{"formula": "silver tin bromide (Ag2SnBr6)", "sg": "R-3, #148", "case": "pressurized to 4 GPa", "xc": "HSE06+D3", "density [g/cm³]": 5.977, "mean distance to the nearest neighbour [Å]": 2.615, "mean distance from the Ag site to its 3 nearest neighbours [Å]": 2.695}
{"formula": "cesium sodium tantalum telluride (Cs2NaTaTe4)", "sg": "P42/nnm, #134", "xc": "r2SCAN+rVV10", "density [g/cm³]": 4.88, "energy above competing phases [meV/atom]": 64, "cohesive energy [eV/atom]": 3.53}
{"formula": "amorphous Ni0.84Ta0.16 alloy", "xc": "r2SCAN", "remark": "a learned potential made the glass", "density [g/cm³]": 11.11, "mean coordination": 12.1, "mean bond length [Å]": 2.533, "formation energy [eV/atom]": -0.0629}
{"formula": "CsTl3Bi2 intermetallic", "sg": "P6/mmm, #191", "xc": "r2SCAN+rVV10", "density [g/cm³]": 8.88, "energy above competing phases [meV/atom]": 183, "cohesive energy [eV/atom]": 2.19, "states at Fermi level [per eV per atom]": 0.51}
{"formula": "Sr3BN3", "sg": "P4/mmm", "xc": "r2SCAN", "density [g/cm³]": 4.27, "energy above competing phases [meV/atom]": -38, "cohesive energy [eV/atom]": 4.82}
{"formula": "amorphous Fe0.76Nb0.06B0.18 alloy", "xc": "r2SCAN", "remark": "a learned potential made the glass", "density [g/cm³]": 7.482, "mean coordination": 12.25, "mean bond length [Å]": 2.510, "formation energy [eV/atom]": 0.043}
{"formula": "hafnium zirconium nitride (Hf2ZrN4)", "sg": "Cmcm, #63", "xc": "r2SCAN+rVV10", "density [g/cm³]": 10.05, "energy above competing phases [meV/atom]": -9, "cohesive energy [eV/atom]": 7.44}
{"formula": "molybdenum manganese iron boride (Mo2MnFeB3)", "sg": "Cmcm, #63", "xc": "r2SCAN", "density [g/cm³]": 7.98, "energy above competing phases [meV/atom]": 54, "cohesive energy [eV/atom]": 5.79, "states at Fermi level [per eV per atom]": 0.33}
{"formula": "ordered ZrRu2Sn0.5Ge0.5", "sg": "P4/mmm, #123", "xc": "r2SCAN+rVV10", "density [g/cm³]": 10.21, "energy above competing phases [meV/atom]": 14, "cohesive energy [eV/atom]": 6.45}
{"formula": "K6W2O9", "sg": "Fm-3m", "xc": "r2SCAN", "density [g/cm³]": 2.89, "energy above competing phases [meV/atom]": 126, "cohesive energy [eV/atom]": 4.84}
{"formula": "gallium hafnium nitride (GaHfN2)", "sg": "P2/m, #10", "xc": "r2SCAN", "density [g/cm³]": 7.54, "energy above competing phases [meV/atom]": 380, "cohesive energy [eV/atom]": 5.63}
{"formula": "Bi1 C2 Hf4 In1", "sg": "P-6m2, #187", "xc": "r2SCAN", "density [g/cm³]": 12.39, "mean distance to the nearest neighbour [Å]": 2.487, "lattice constant a [Å]": 3.368, "lattice constant c [Å]": 14.48, "mean distance from the Bi site to its 12 nearest neighbours [Å]": 3.229}
{"formula": "Cu3Sn2Pb intermetallic", "sg": "R32, #155", "xc": "r2SCAN", "density [g/cm³]": 9.102, "mean distance to the nearest neighbour [Å]": 2.602, "lattice constant a [Å]": 7.262, "lattice constant c [Å]": 15.22, "mean distance from the Cu site to its 8 nearest neighbours [Å]": 2.685}
{"formula": "YAu2 intermetallic", "sg": "I4/mmm, #139", "xc": "PBEsol", "density [g/cm³]": 13.26, "mean distance to the nearest neighbour [Å]": 2.974, "lattice constant a [Å]": 3.679, "lattice constant c [Å]": 8.938, "mean distance from the Y site to its 10 nearest neighbours [Å]": 2.993, "lab value": "a = 3.691, c = 8.959 Å (MoSi2 type)"}
{"formula": "Eu3Dy2Si3", "sg": "Cmm2", "xc": "r2SCAN", "density [g/cm³]": 6.81, "energy above competing phases [meV/atom]": 17, "states at Fermi level [per eV per atom]": 0.46}
{"formula": "amorphous Co41B24Zr20Fe15", "xc": "r2SCAN", "remark": "a learned potential made the glass", "density [g/cm³]": 7.48}
{"formula": "a-Zn0.42Sn0.27W0.18Si0.13O1.76", "xc": "r2SCAN+rVV10", "remark": "a learned potential made the glass", "density [g/cm³]": 5.70}
{"formula": "amorphous Nb43Ta30Ti27 oxide", "xc": "r2SCAN+rVV10", "remark": "a learned potential made the glass", "density [g/cm³]": 5.18}
{"formula": "Mg14ZrCd intermetallic", "sg": "P-6m2, #187", "xc": "r2SCAN", "density [g/cm³]": 2.54, "energy above competing phases [meV/atom]": 23, "cohesive energy [eV/atom]": 1.92, "states at Fermi level [per eV per atom]": 0.43}
{"formula": "Sc2TiAl intermetallic", "sg": "I4/mmm, #139", "xc": "r2SCAN", "density [g/cm³]": 3.40, "energy above competing phases [meV/atom]": 79, "cohesive energy [eV/atom]": 4.30, "states at Fermi level [per eV per atom]": 0.42}
{"formula": "amorphous silicon lanthanum oxynitride (La/(Si+La) = 0.06, N/(N+O) = 0.7)", "xc": "r2SCAN+rVV10", "remark": "a learned potential made the glass", "density [g/cm³]": 3.127, "Young's modulus [GPa]": 176.770, "mean coordination of the cations": 4.181, "mean bond length [Å]": 1.810, "formation energy [eV/atom]": -1.610}
{"formula": "UPd2Ga3", "sg": "P6/mmm", "xc": "PBEsol", "remark": "not the ground state", "density [g/cm³]": 10.80, "mean distance to the nearest neighbour [Å]": 2.677, "lattice constant a [Å]": 5.263, "lattice constant c [Å]": 4.231, "mean distance from the Ga site to its 8 nearest neighbours [Å]": 2.618}
{"formula": "Mo4RhB4", "sg": "C2/m", "xc": "r2SCAN", "density [g/cm³]": 9.09, "energy above competing phases [meV/atom]": 25, "cohesive energy [eV/atom]": 6.32}
{"formula": "MoSiC2", "sg": "R3m", "xc": "r2SCAN", "density [g/cm³]": 5.290, "mean distance to the nearest neighbour [Å]": 1.929, "lattice constant a [Å]": 3.106, "lattice constant c [Å]": 16.68, "mean distance from the Mo site to its 4 nearest neighbours [Å]": 2.049}
{"formula": "amorphous Ta71Bi29 oxide", "xc": "r2SCAN+rVV10", "remark": "a learned potential made the glass", "density [g/cm³]": 8.11}
{"formula": "Sc3VC2P2", "sg": "P-3m1", "xc": "r2SCAN", "density [g/cm³]": 3.949, "mean distance to the nearest neighbour [Å]": 2.324, "lattice constant a [Å]": 3.298, "lattice constant c [Å]": 24.26, "mean distance from the Sc site to its 3 nearest neighbours [Å]": 2.290}
{"formula": "a-Zn0.5In0.4Sn0.1Ox", "xc": "r2SCAN+rVV10", "remark": "a learned potential made the glass", "density [g/cm³]": 6.28}
{"formula": "TlSbTeO6", "sg": "Imma", "xc": "r2SCAN+rVV10", "density [g/cm³]": 7.00, "energy above competing phases [meV/atom]": -54, "cohesive energy [eV/atom]": 4.06}
{"formula": "ThScSn", "sg": "P63/mmc", "xc": "r2SCAN", "density [g/cm³]": 8.40, "energy above competing phases [meV/atom]": 9, "cohesive energy [eV/atom]": 4.98, "states at Fermi level [per eV per atom]": 1.02}
{"formula": "amorphous Zr63N37", "xc": "r2SCAN", "remark": "a learned potential made the glass; some cells are partly ordered", "density [g/cm³]": 6.50}
{"formula": "CuGa2 intermetallic", "sg": "Fm-3m, #225", "xc": "r2SCAN", "density [g/cm³]": 7.09, "energy above competing phases [meV/atom]": -22, "cohesive energy [eV/atom]": 3.29, "states at Fermi level [per eV per atom]": 0.29}
{"formula": "Nb6MoPt intermetallic", "sg": "Pm-3, #200", "xc": "r2SCAN", "density [g/cm³]": 10.08, "mean distance to the nearest neighbour [Å]": 2.657, "lattice constant a [Å]": 5.190, "mean distance from the Mo site to its 12 nearest neighbours [Å]": 2.897}